First-principles data

a-ZrHfBaOxNy (Zr:Hf:Ba = 54:38:8, O:N = 75:25) / r²SCAN+rVV10 (remark: a learned potential made the glass; this method failed its lab check; its conductivities tend to be low) / 100 K thermal conductivity by the Allen-Feldman (AF) method: 0.405 W/(m·K) / 150 K thermal conductivity by the Allen-Feldman (AF) method: 0.557 W/(m·K) / 200 K thermal conductivity by the Allen-Feldman (AF) method: 0.670 W/(m·K) / 250 K thermal conductivity by the Allen-Feldman (AF) method: 0.750 W/(m·K) / 400 K thermal conductivity by the Allen-Feldman (AF) method: 0.877 W/(m·K) / 500 K thermal conductivity by the Allen-Feldman (AF) method: 0.916 W/(m·K)
a-Sn0.58In0.24Ga0.18O1.79 / r²SCAN+rVV10 (remark: a learned potential made the glass; this method failed its lab check; its conductivities tend to be low) / 100 K thermal conductivity by the Allen-Feldman (AF) method: 0.433 W/(m·K) / 150 K thermal conductivity by the Allen-Feldman (AF) method: 0.576 W/(m·K) / 200 K thermal conductivity by the Allen-Feldman (AF) method: 0.675 W/(m·K) / 250 K thermal conductivity by the Allen-Feldman (AF) method: 0.745 W/(m·K) / 400 K thermal conductivity by the Allen-Feldman (AF) method: 0.854 W/(m·K) / 500 K thermal conductivity by the Allen-Feldman (AF) method: 0.888 W/(m·K)
amorphous Zr36Ta30Ge22Te12 oxide / r²SCAN+rVV10 (remark: a learned potential made the glass; this method failed its lab check; its conductivities tend to be low) / 100 K thermal conductivity by the Allen-Feldman (AF) method: 0.360 W/(m·K) / 150 K thermal conductivity by the Allen-Feldman (AF) method: 0.492 W/(m·K) / 200 K thermal conductivity by the Allen-Feldman (AF) method: 0.587 W/(m·K) / 250 K thermal conductivity by the Allen-Feldman (AF) method: 0.656 W/(m·K) / 400 K thermal conductivity by the Allen-Feldman (AF) method: 0.773 W/(m·K) / 500 K thermal conductivity by the Allen-Feldman (AF) method: 0.811 W/(m·K)
a-Zn0.62W0.2Ga0.18O1.49 / r²SCAN+rVV10 (remark: a learned potential made the glass; this method failed its lab check; its conductivities tend to be low) / 100 K thermal conductivity by the Allen-Feldman (AF) method: 0.384 W/(m·K) / 150 K thermal conductivity by the Allen-Feldman (AF) method: 0.486 W/(m·K) / 200 K thermal conductivity by the Allen-Feldman (AF) method: 0.550 W/(m·K) / 250 K thermal conductivity by the Allen-Feldman (AF) method: 0.594 W/(m·K) / 400 K thermal conductivity by the Allen-Feldman (AF) method: 0.663 W/(m·K) / 500 K thermal conductivity by the Allen-Feldman (AF) method: 0.685 W/(m·K)
a-As0.22Te0.17Se0.61 / r²SCAN+rVV10 (remark: a learned potential made the glass; this method failed its lab check; its conductivities tend to be low) / 600 K thermal conductivity by the Allen-Feldman (AF) method: 0.140 W/(m·K)
amorphous Al57Si36Y7 oxide / r²SCAN+rVV10 (remark: a learned potential made the glass; this method failed its lab check; its conductivities tend to be low) / 100 K thermal conductivity by the Allen-Feldman (AF) method: 0.466 W/(m·K) / 150 K thermal conductivity by the Allen-Feldman (AF) method: 0.689 W/(m·K) / 200 K thermal conductivity by the Allen-Feldman (AF) method: 0.852 W/(m·K) / 250 K thermal conductivity by the Allen-Feldman (AF) method: 0.970 W/(m·K) / 400 K thermal conductivity by the Allen-Feldman (AF) method: 1.17 W/(m·K) / 500 K thermal conductivity by the Allen-Feldman (AF) method: 1.24 W/(m·K)
a-Ge0.4Sb0.14Te0.46 / r²SCAN+rVV10 (remark: a learned potential made the glass; this method failed its lab check; its conductivities tend to be low) / 600 K thermal conductivity by the Allen-Feldman (AF) method: 0.167 W/(m·K)
amorphous Sb19S43Se38 / r²SCAN+rVV10 (remark: a learned potential made the glass; this method failed its lab check; its conductivities tend to be low) / 100 K thermal conductivity by the Allen-Feldman (AF) method: 0.128 W/(m·K) / 150 K thermal conductivity by the Allen-Feldman (AF) method: 0.136 W/(m·K) / 200 K thermal conductivity by the Allen-Feldman (AF) method: 0.139 W/(m·K) / 250 K thermal conductivity by the Allen-Feldman (AF) method: 0.140 W/(m·K) / 400 K thermal conductivity by the Allen-Feldman (AF) method: 0.142 W/(m·K) / 500 K thermal conductivity by the Allen-Feldman (AF) method: 0.143 W/(m·K)
amorphous As11Ge11Se78 / r²SCAN+rVV10 (remark: a learned potential made the glass; this method failed its lab check; its conductivities tend to be low) / 600 K thermal conductivity by the Allen-Feldman (AF) method: 0.132 W/(m·K)
a-Ge0.24Sb0.08Te0.18S0.5 / r²SCAN+rVV10 (remark: a learned potential made the glass; this method failed its lab check; its conductivities tend to be low) / 100 K thermal conductivity by the Allen-Feldman (AF) method: 0.142 W/(m·K) / 150 K thermal conductivity by the Allen-Feldman (AF) method: 0.155 W/(m·K) / 200 K thermal conductivity by the Allen-Feldman (AF) method: 0.162 W/(m·K) / 250 K thermal conductivity by the Allen-Feldman (AF) method: 0.165 W/(m·K) / 400 K thermal conductivity by the Allen-Feldman (AF) method: 0.170 W/(m·K) / 500 K thermal conductivity by the Allen-Feldman (AF) method: 0.172 W/(m·K)
a-Al0.37Ta0.35Hf0.28O1.99 / r²SCAN+rVV10 (remark: a learned potential made the glass; this method failed its lab check; its conductivities tend to be low) / 600 K thermal conductivity by the Allen-Feldman (AF) method: 0.942 W/(m·K)
a-Si–N (89 at.% Si and 11 at.% N, 2.247 g/cc) / r²SCAN+rVV10 (remark: a learned potential made the glass; this method failed its lab check; its conductivities tend to be low) / 600 K thermal conductivity by the Allen-Feldman (AF) method: 0.789 W/(m·K)